Simulation summary

We ran PBEsol on VRuCoNi in #47 and found that its lowest optical phonon at the zone centre (negative if imaginary) is 170.2 cm⁻¹.
We ran MACE-MPA-0 (machine-learned potential) on BaGeP2S8 in #12 and found that its lowest optical phonon at the zone centre (negative if imaginary) is -41.77 cm⁻¹.
When Mg2Cd3SeTe4 in #160 ((10-10)-plane biaxial strain: +1.6%) is calculated with r²SCAN, the lowest optical phonon at the zone centre (negative if imaginary) is 22.41 cm⁻¹.
When AgAl2B6 in #191 is calculated with HSE06, the lowest optical phonon at the zone centre (negative if imaginary) is 131.2 cm⁻¹.
When FeGe2 in I4/mcm is calculated with HSE06 (remark: doubtful), the lowest optical phonon at the zone centre (negative if imaginary) is 125.0 cm⁻¹.
We ran EAM (force field) on Ti2TaMo3 in #65 (uniaxial strain ε = +2% along [100]) and found that its lowest optical phonon at the zone centre (negative if imaginary) is 88.54 cm⁻¹.
When TaCuAl in #74 is calculated with EAM (force field) (remark: doubtful: it relaxed to a cell whose proportions differ from the given one's by over 8%), the lowest optical phonon at the zone centre (negative if imaginary) is -51.04 cm⁻¹.
When Ga5Al2P3Sb4 in #160 (at p = 1.5 GPa) is calculated with PET-OMAD-S+D3(BJ) (machine-learned potential), the lowest optical phonon at the zone centre (negative if imaginary) is 26.08 cm⁻¹.